Simulation summary

According to DFT-r2SCAN, KBaGeO3F (P-6m2, no. 187) has a unit cell volume (7 atoms) of 148.8 Å³ and a volume per atom of 21.26 Å³.
At the rVV10 level, C6H6O4 (P21, no. 4) shows a cell volume (Z = 2) of 293.1 Å³.
According to DFT-r2SCAN, TaRh3Ge3 (Pnma, no. 62) has a cell volume V (Z = 4) of 435.4 Å³.
According to DFT-PBEsol, Cu2CdGeSSe3 (Cm, no. 8) has a unit cell volume (Z = 2) of 348.1 Å³.
According to DFT-PBEsol, Ga2ScAlO6 (R3) has a unit-cell volume (hexagonal axes) of 295.6 Å³ and a number of formula units Z of 3.
According to r²SCAN+rVV10, RbKSbOF5 (Cm, no. 8) has a cell volume V of 282.6 Å³, a number of atoms in the cell of 18 and a volume per atom of 15.70 Å³.
At the HSEsol level, Ba15AgSn8Te24 (P1, no. 1) shows a unit-cell volume (Z = 1) of 1897 Å³.
At the MACE-MPA-0 (machine-learned potential) level, Zr3Ta3Ir2 (R32, no. 155) shows a unit cell volume (hexagonal axes, 24 atoms) of 443.5 Å³.